According to DFT (r2SCAN), Zn$_2$Mg$_4$Sr$_3$N$_6$ (C2/m) has a net moment of 0.00 μB per formula unit.
At the r2SCAN+rVV10 level, Sn$_4$FeMn (I422) shows a total spin moment of 0.00 μB/formula unit.
At the HSEsol level, Na2SnS3 (C2/m) shows a total spin moment of 0.00 μB per formula unit.
According to DFT (r2SCAN), SrRhO3 (Pnma) has a magnetic moment per formula unit of 1.0 μB.
According to hybrid DFT (HSE06), corundum-type In$_2$S$_3$ has a magnetic moment per formula unit of 0.00 μB.
According to DFT (r2SCAN), cubic intermetallic Zr$_2$TcIn (Fm$\bar{3}$m) has a magnetic moment per formula unit of 0.00 μB.
According to DFT (PBEsol), Co3Pt2 (C2/m) (remark: another spin order may be lower) has a magnetic moment per formula unit of 5.95 μB.
According to hybrid DFT (HSE06), Na6Li2Co5MnW6O28 (Cm) (remark: the magnetic order is undecided) has a net moment of 2.00 μB/formula unit.
According to r2SCAN+U, CuP3O9 (P212121) has a magnetic moment of 2.00 μB per formula unit.
According to DFT (PBE), Ni$_4$BaRbAs$_4$ (P4/mmm) has a net magnetic moment of 0.00 μB/formula unit.
According to DFT (r2SCAN), Ni$_3$Mn$_2$La (P6/mmm) has a net magnetic moment of 8.62 μB/formula unit.
According to rMS-RPBEl, TbNaS$_2$ (R$\bar{3}$m) (remark: other calculations of this phase find no net moment) has a total magnetic moment of 6.0 μB/formula unit.
At the r2SCAN0 level, rock-salt RbF (Fm$\bar{3}$m) shows a total magnetic moment of 0.00 μB/formula unit.
At the PBEsol+SOC level, SmSF (P4/nmm) (remark: other calculations of this phase find no net moment) shows a total magnetic moment per formula unit of 4.96 μB.
According to DFT (PBEsol), Ruddlesden-Popper Al$_2$La$_2$SrO$_7$ has a total magnetic moment per formula unit of 0.00 μB.
At the DFT (LDA) level, RuNi$_2$Co (Cmmm) (remark: another spin order may be lower) shows a magnetic moment of 2.86 μB per formula unit.
According to DFT (r2SCAN), β-DyAl3 (R-3m) (remark: 4f moments left out) has a magnetic moment of 0.00 μB per formula unit.
At the DFT (r2SCAN) level, NaC4N3 (P-1) shows a magnetic moment of 0.00 μB/formula unit.
At the DFT (r2SCAN) level, BaCu4S4 (P-3m1) shows a total spin moment of 0.00 μB/formula unit.
At the PBE0 level, Heusler Ni2MnSn (Fm-3m) shows a total magnetic moment of 4.6 μB per formula unit.
At the HSE06+D3 level, SnS$_2$ (R$\bar{3}$m) shows a net magnetic moment of 0.00 μB per formula unit.
According to DFT (r2SCAN), TiBa$_2$O$_4$ (P2$_1$/c) has a magnetic moment of 0.00 μB/formula unit.
At the DFT (r2SCAN) level, NbGd$_3$O$_4$S$_3$ (Pna2$_1$) shows a net magnetic moment of 0.00 μB/formula unit.
At the r2SCAN+rVV10 level, BaO (P4/nmm) shows a total spin moment per formula unit of 0.00 μB.